Computed values

Formula & Space group & Method & Average electron effective mass [m₀] \\
\hline
Cs$_3$(B$_{12}$H$_{12}$)I & R-3m, No. 166 & r²SCAN & 0.43 \\
Rb3NaTe2 & Ibam & r²SCAN+rVV10 & 0.27 \\
cubic Rb$_2$KInF$_6$ & - & r²SCAN & 0.56 \\
C4H14Br2N2 & P21/c & r²SCAN+rVV10 & 0.97 \\
Sc$_2$TaNbO$_8$ & Immm, No. 71 & mBJ & 1.13 \\
Pb4(BO3)2(SO4) & P21/c & r²SCAN & 0.80 \\
GaSiSe & R-3m, No. 166 & r²SCAN+rVV10 & 0.21 \\
AgCu2InF8 & I-4 & r²SCAN & 10.00 \\